{"formula": "Sc4Ru2ZnSn", "sg": "R-3m", "xc": "DFT (r2SCAN)", "imaginary dielectric function ε_2 (interband only) at 0.5 eV": 59, "imaginary dielectric function ε_2 (interband only) at 0.75 eV": 36, "imaginary dielectric function ε_2 (interband only) at 1 eV": 34, "imaginary dielectric function ε_2 (interband only) at 1.25 eV": 26, "imaginary dielectric function ε_2 (interband only) at 1.5 eV": 16, "imaginary dielectric function ε_2 (interband only) at 2 eV": 14}
{"formula": "AgAu4In", "sg": "Cmmm", "xc": "DFT (r2SCAN)", "imaginary dielectric function ε_2 (interband only) at 0.5 eV": 46, "imaginary dielectric function ε_2 (interband only) at 0.75 eV": 29, "imaginary dielectric function ε_2 (interband only) at 1 eV": 23, "imaginary dielectric function ε_2 (interband only) at 1.25 eV": 15, "imaginary dielectric function ε_2 (interband only) at 1.5 eV": 12, "imaginary dielectric function ε_2 (interband only) at 2 eV": 7.1}
{"formula": "CrNi2B4", "sg": "Immm", "xc": "DFT (r2SCAN)", "imaginary dielectric function ε_2 (interband only) at 3 eV": 13, "imaginary dielectric function ε_2 (interband only) at 5 eV": 8.6}
{"formula": "Au4Zn3", "sg": "Im-3m", "xc": "DFT (r2SCAN)", "imaginary dielectric function ε_2 (interband only) at 3 eV": 3.5, "imaginary dielectric function ε_2 (interband only) at 5 eV": 3.7}
{"formula": "Mg8Ir2Pd", "sg": "Immm", "xc": "DFT (r2SCAN)", "imaginary dielectric function ε_2 (interband only) at 3 eV": 13, "imaginary dielectric function ε_2 (interband only) at 5 eV": 3.1}
{"formula": "AgAlSbS4", "sg": "Imma", "xc": "DFT (r2SCAN)", "imaginary dielectric function ε_2 (interband only) at 3 eV": 5.3, "imaginary dielectric function ε_2 (interband only) at 5 eV": 9.7}
{"formula": "ScZrPt2Sn2", "sg": "R3m", "xc": "DFT (r2SCAN)", "imaginary dielectric function ε_2 (interband only) at 3 eV": 21, "imaginary dielectric function ε_2 (interband only) at 5 eV": 7.6}
{"formula": "YPdGa4", "sg": "Cmcm", "xc": "DFT (r2SCAN)", "imaginary dielectric function ε_2 (interband only) at 0.5 eV": 73, "imaginary dielectric function ε_2 (interband only) at 0.75 eV": 56, "imaginary dielectric function ε_2 (interband only) at 1 eV": 43, "imaginary dielectric function ε_2 (interband only) at 1.25 eV": 35, "imaginary dielectric function ε_2 (interband only) at 1.5 eV": 37, "imaginary dielectric function ε_2 (interband only) at 2 eV": 30}
{"formula": "TiPd5In2", "sg": "I4/mmm", "xc": "DFT (r2SCAN)", "imaginary dielectric function ε_2 (interband only) at 0.5 eV": 26, "imaginary dielectric function ε_2 (interband only) at 0.75 eV": 40, "imaginary dielectric function ε_2 (interband only) at 1 eV": 40, "imaginary dielectric function ε_2 (interband only) at 1.25 eV": 31, "imaginary dielectric function ε_2 (interband only) at 1.5 eV": 31, "imaginary dielectric function ε_2 (interband only) at 2 eV": 47}
{"formula": "ScAuSn", "sg": "P63mc", "xc": "DFT (r2SCAN)", "imaginary dielectric function ε_2 (interband only) at 3 eV": 17, "imaginary dielectric function ε_2 (interband only) at 5 eV": 8.0}
{"formula": "LaYGe2", "sg": "Amm2", "xc": "DFT (r2SCAN)", "imaginary dielectric function ε_2 (interband only) at 3 eV": 14, "imaginary dielectric function ε_2 (interband only) at 5 eV": 8.5}
{"formula": "ScZr2Ni4Ge4", "sg": "Immm", "xc": "DFT (r2SCAN)", "imaginary dielectric function ε_2 (interband only) at 0.5 eV": 33, "imaginary dielectric function ε_2 (interband only) at 0.75 eV": 27, "imaginary dielectric function ε_2 (interband only) at 1 eV": 23, "imaginary dielectric function ε_2 (interband only) at 1.25 eV": 23, "imaginary dielectric function ε_2 (interband only) at 1.5 eV": 25, "imaginary dielectric function ε_2 (interband only) at 2 eV": 19}
{"formula": "LaMg3Pt", "sg": "P21/m", "xc": "DFT (r2SCAN)", "imaginary dielectric function ε_2 (interband only) at 3 eV": 8.3, "imaginary dielectric function ε_2 (interband only) at 5 eV": 4.7}
{"formula": "Ag4Zn3Ga4", "sg": "Pmmm", "xc": "DFT (r2SCAN)", "imaginary dielectric function ε_2 (interband only) at 0.5 eV": 147, "imaginary dielectric function ε_2 (interband only) at 0.75 eV": 93, "imaginary dielectric function ε_2 (interband only) at 1 eV": 57, "imaginary dielectric function ε_2 (interband only) at 1.25 eV": 42, "imaginary dielectric function ε_2 (interband only) at 1.5 eV": 29, "imaginary dielectric function ε_2 (interband only) at 2 eV": 18}
{"formula": "ZrTi4Zn", "sg": "P4/mmm", "xc": "DFT (r2SCAN)", "imaginary dielectric function ε_2 (interband only) at 0.5 eV": 85, "imaginary dielectric function ε_2 (interband only) at 0.75 eV": 41, "imaginary dielectric function ε_2 (interband only) at 1 eV": 35, "imaginary dielectric function ε_2 (interband only) at 1.25 eV": 36, "imaginary dielectric function ε_2 (interband only) at 1.5 eV": 34, "imaginary dielectric function ε_2 (interband only) at 2 eV": 21}
{"formula": "La2Rh4Sn3As", "sg": "P-4m2", "xc": "DFT (r2SCAN)", "imaginary dielectric function ε_2 (interband only) at 0.5 eV": 60, "imaginary dielectric function ε_2 (interband only) at 0.75 eV": 49, "imaginary dielectric function ε_2 (interband only) at 1 eV": 35, "imaginary dielectric function ε_2 (interband only) at 1.25 eV": 25, "imaginary dielectric function ε_2 (interband only) at 1.5 eV": 19, "imaginary dielectric function ε_2 (interband only) at 2 eV": 15}
{"formula": "Zr8Pd3Cu", "sg": "P4/mmm", "xc": "DFT (r2SCAN)", "imaginary dielectric function ε_2 (interband only) at 0.5 eV": 47, "imaginary dielectric function ε_2 (interband only) at 0.75 eV": 46, "imaginary dielectric function ε_2 (interband only) at 1 eV": 46, "imaginary dielectric function ε_2 (interband only) at 1.25 eV": 32, "imaginary dielectric function ε_2 (interband only) at 1.5 eV": 29, "imaginary dielectric function ε_2 (interband only) at 2 eV": 28}
{"formula": "PaBe13", "sg": "Fm-3c", "xc": "DFT (r2SCAN)", "imaginary dielectric function ε_2 (interband only) at 3 eV": 19, "imaginary dielectric function ε_2 (interband only) at 5 eV": 11}
{"formula": "FeCo2", "sg": "I4/mmm", "xc": "DFT (r2SCAN)", "imaginary dielectric function ε_2 (interband only) at 0.5 eV": 24, "imaginary dielectric function ε_2 (interband only) at 0.75 eV": 19, "imaginary dielectric function ε_2 (interband only) at 1 eV": 16, "imaginary dielectric function ε_2 (interband only) at 1.25 eV": 20, "imaginary dielectric function ε_2 (interband only) at 1.5 eV": 16, "imaginary dielectric function ε_2 (interband only) at 2 eV": 14}
{"formula": "Ba3Pt2In9", "sg": "Immm", "xc": "DFT (r2SCAN)", "imaginary dielectric function ε_2 (interband only) at 0.5 eV": 69, "imaginary dielectric function ε_2 (interband only) at 0.75 eV": 49, "imaginary dielectric function ε_2 (interband only) at 1 eV": 40, "imaginary dielectric function ε_2 (interband only) at 1.25 eV": 27, "imaginary dielectric function ε_2 (interband only) at 1.5 eV": 24, "imaginary dielectric function ε_2 (interband only) at 2 eV": 20}
{"formula": "Sc2RuCu", "sg": "P4/mmm", "xc": "DFT (r2SCAN)", "imaginary dielectric function ε_2 (interband only) at 0.5 eV": 50, "imaginary dielectric function ε_2 (interband only) at 0.75 eV": 32, "imaginary dielectric function ε_2 (interband only) at 1 eV": 23, "imaginary dielectric function ε_2 (interband only) at 1.25 eV": 17, "imaginary dielectric function ε_2 (interband only) at 1.5 eV": 14, "imaginary dielectric function ε_2 (interband only) at 2 eV": 14}
{"formula": "TiNbVIr", "sg": "F-43m", "xc": "DFT (r2SCAN)", "imaginary dielectric function ε_2 (interband only) at 0.5 eV": 84, "imaginary dielectric function ε_2 (interband only) at 0.75 eV": 95, "imaginary dielectric function ε_2 (interband only) at 1 eV": 77, "imaginary dielectric function ε_2 (interband only) at 1.25 eV": 53, "imaginary dielectric function ε_2 (interband only) at 1.5 eV": 38, "imaginary dielectric function ε_2 (interband only) at 2 eV": 30}
{"formula": "CsNi2F6", "sg": "Fd-3m", "xc": "r2SCAN+U", "imaginary dielectric function ε_2 (interband only) at 3 eV": 0.70, "imaginary dielectric function ε_2 (interband only) at 5 eV": 0.41}
{"formula": "Zr2Rh4Pd2B", "sg": "I4/mmm", "xc": "DFT (r2SCAN)", "imaginary dielectric function ε_2 (interband only) at 0.5 eV": 22, "imaginary dielectric function ε_2 (interband only) at 0.75 eV": 19, "imaginary dielectric function ε_2 (interband only) at 1 eV": 13, "imaginary dielectric function ε_2 (interband only) at 1.25 eV": 15, "imaginary dielectric function ε_2 (interband only) at 1.5 eV": 32, "imaginary dielectric function ε_2 (interband only) at 2 eV": 27}